Calculated properties

ScGaN2 in P3m1
functional: SevenNet-l3i5 (machine-learned potential)
conventional cell volume (4 atoms): 52.85 Å³

GeMgN₄SiSn in P1
functional: SevenNet-0 (machine-learned potential)
conventional cell volume: 207.6 Å³
number of atoms in the cell: 16

Ac₂ClNi₂ in P-6m2
functional: r2SCAN+rVV10
conventional cell volume: 126.8 Å³
number of atoms in the cell: 5

AuBa₂La in P4/mmm
functional: PET-MAD-S 1.6 (machine-learned potential)
conventional cell volume: 159.3 Å³
number of formula units Z: 1
volume per atom: 39.82 Å³

CsNaSb2 in C2221
functional: HSEsol
conventional cell volume: 639.4 Å³
number of formula units Z: 4

beta-tin in I4₁/amd
functional: PBEsol
conventional cell volume (4 atoms): 107.4 Å³

Cs4HSeCl in I4mm
functional: r2SCAN+rVV10
conventional cell volume (Z = 2): 550.3 Å³

BiS₃Sb in Pnma
functional: r2SCAN+rVV10
conventional cell volume: 495.8 Å³
number of atoms in the cell: 20

AlNi₃SrZn in P2/m
functional: HSE06
conventional cell volume: 95.32 Å³
number of formula units Z: 1

HZO (HfZrO₄) in Cmmm
functional: r2SCAN-L
conventional cell volume (12 atoms): 152.2 Å³

thorium nitride fluoride (ThNF) in R-3m
functional: HSE06
conventional cell volume (hexagonal axes, 18 atoms): 280.9 Å³

MgPd₈ in I4/mmm
functional: r2SCAN+SOC
conventional cell volume: 269.9 Å³
number of formula units Z: 2